## ScV₄Al₈ [I4/mmm]
DFT (r2SCAN) results
magnetic moment per atom: 0.00 μ_B/atom